Simulation summary

Within r2SCAN, BaS3O9 (space group P21) is found to have an avg. Bader vol. (Ba) of 25.7 Å3, an avg. Bader vol. (S) of 7.4 Å3 and an avg. Bader vol. (O) of 17.1 Å3.
CoN (space group Fm-3m) was studied in rSCAN (remark: doubtful: it includes the strain energy of another functional's geometry), where its ΔE relative to the ZB phase equals 219.2 meV atom⁻¹.
Interstitial H in Y2MoO3(SeO3)3 (space group P-1) was studied in DD-RSH-CAM (remark: further charges may be stable), where its (0/+) CTL above the VBM equals 3.09 eV, its donor ionization energy (0/+) equals 2.29 eV, its acceptor ionization energy (−/0) equals 4.86 eV and its (−/0) CTL below the CBM equals 0.51 eV.
Within r²SCAN with HSE06 band edges, interstitial O (O(i)) in Zr3SiO8 (space group I-42m) is found to have a ZPL energy for electron capture by the +1 charge state of 4.46 eV, a relaxation energy for electron capture in charge state +1 of 1.29 eV, a PL peak position for radiative electron capture by the +1 charge state of 3.17 eV and an emission FWHM at 300 K for electron capture in charge state +1 of 0.82 eV.
Holes in beta-RuP4 (space group P-1) was studied in r²SCAN + spin-orbit coupling (remark: The undoped crystal's own electrons and holes change the coefficient by 10 μV/K or more up to 10¹⁸ per cm³ at 900 K, and the second set's often at heavier doping and lower temperature too. Those values hang on the gap, and on giving electrons and holes the same relaxation time. r2SCAN usually makes a gap too narrow. HSE06 gives these bands a gap of 1.92 eV), where its Seebeck coefficient (1e+18 cm⁻³ doping, 600 K) equals 700 μV K⁻¹, its Seebeck coefficient (1e+19 cm⁻³ doping, 600 K) equals 502 μV K⁻¹, its Seebeck coefficient (1e+20 cm⁻³ doping, 600 K) equals 306 μV K⁻¹ and its Seebeck coefficient (1e+21 cm⁻³ doping, 600 K) equals 126 μV K⁻¹.
Within LDA, Nb2SnTe6 (space group C2/m) (remark: doubtful: it includes the strain energy of another functional's geometry) is found to have a heat of formation of -0.3 eV/atom.
Ho2O2Se (space group P-3m1) was studied in r2SCAN, where its ratio of bulk modulus to shear modulus equals 1.75, its P-wave velocity V_P equals 5.04 km s⁻¹, its shear-wave speed c_s equals 2.87 km s⁻¹, its Debye velocity equals 3.19 km s⁻¹, its Θ_D equals 370 K and its glass limit of κ_lat equals 0.91 W m-1 K-1.
Mn3S2Te (space group P6_3mc) (lattice fixed to that of Mg3S2Te) was studied in GAM, where its net spin moment equals 2.5 μ_B/atom.
La3Mg4Si4 (space group Immm) was studied in r²SCAN, for the best-conducting or the mean polarisation (remark: above a zero of ε1 at 0.38 eV that is too damped to count), where its lowest plasmon energy (best-conducting or mean polarization) equals 13.21 eV.
Within r2SCAN, SrSc(PO4)2 (space group C2/m) is found to have a modulus of the scandium nuclear quadrupole coupling e²Qq/h of 9.96 MHz, a highest pure quadrupole resonance frequency of scandium of 2.05 MHz, a V_zz at the P nucleus of 1.40 ×10²¹ V/m² and an EFG asymmetry parameter η at the P site of 0.10.
Within HSE06, the N–F complex (NO–FO) in corundum (aluminium oxide) (remark: F_O–N_O(+4) may not be converged; the host may rearrange around F_O–N_O(+4); shallow levels aren't counted) is found to have a highest thermodynamically stable charge state of 4 e.
Within r2SCAN, CaNi2Zn9 (space group P6/mmm) is found to have a volume-normalised absorption cross-section of a small spherical particle in water over 400–700 nm of 13 μm²/μm³ and a volume-normalised absorption cross-section of a small spherical particle in water over 700–1350 nm of 4.4 μm²/μm³.
Within r²SCAN+U, NiGaF5 (space group C2) is found to have a computed direct gap E_g^dir of 4.61 eV.
Within r2SCAN, Mo6Fe6C (space group Fd-3m) is found to have a m(Mo) of -0.08 μ_B.
LiMnF3 (space group Pnma) was studied in r²SCAN+U, where its largest atomic magnetic moment equals 4.25 μ_B, its volume magnetization μ_0M equals 0.00 T and its energy of the lowest non-ferromagnetic order relative to the ferromagnetic state equals -9 meV per magnetic atom.
Ti2Pd3Sn (space group P-3m1) was studied in r2SCAN (remark: metallic, and in good metals electrons carry most of the heat), where its ratio of bulk modulus to shear modulus equals 6.48, its P-wave velocity V_P equals 4.51 km s⁻¹, its shear-wave speed c_s equals 1.61 km s⁻¹, its Debye velocity equals 1.83 km s⁻¹, its Θ_D equals 215 K and its glass limit of κ_lat equals 0.67 W m-1 K-1.
La2Au4ZnGe3 (space group P-4m2) was studied in r2SCAN, where its mean imaginary part of the interband dielectric function from 800 to 2500 nm equals 30.
Within SCAN0, Al4Te4BrClI2 (space group P1) is found to have a computed E_g^dir of 3.728 eV.
Nb(110) on MgF2(100) (rutile structure) was studied in r²SCAN+rVV10, where its vertical distance across the interface equals 2.05 Å.
In4NP2As (space group P-4m2) was studied in MGGAC, where its effective mass of electrons equals 0.06 m0.
HgNpCl3 (space group P-1) was studied in r²SCAN+rVV10, where its energy above hull (E_hull) equals 161 meV atom⁻¹, its crystal binding energy relative to isolated atoms equals 3.78 eV/atom, its calculated density equals 6.06 g/cm3 and its energy of formation including the spin-orbit interaction equals -1.803 eV/atom.
Within r²SCAN+rVV10 with HSE06 band edges, a Dy dopant on an Ag site in BaAg2SnSeS3 (space group P1, #1) (1a site at (0.39, 0.36, 1.0)) is found to have an unpaired electron count excluding 4f shells at charge +2 of 0.00, an unpaired electron count excluding 4f shells at charge +1 of 1 and an unpaired electron count excluding 4f shells at charge 0 of 0.00.
the cubic NdZn(110)/tetragonal SnO(001) interface was studied in r²SCAN+rVV10 with HSE06 band edges (remark: this method failed a lab check: a barrier's change between two metals on one substrate; 4f levels left out), where its Schottky barrier height for electrons equals -0.26 eV and its Schottky barrier height for holes equals 0.50 eV.
Within r2SCAN, K4PbO4 (space group P-1) is found to have an electron occupation of the 3p subshell per potassium atom of 6.0, a potassium 3p band centre (filled states only, valence band top at zero) of -12.02 eV, an electron occupation of the 6s subshell per lead atom of 1.2, a lead 6s band centre (filled states only, valence band top at zero) of -6.79 eV, an electron occupation of the 6p subshell per lead atom of 1.1 and a lead 6p band centre (filled states only, valence band top at zero) of -1.79 eV.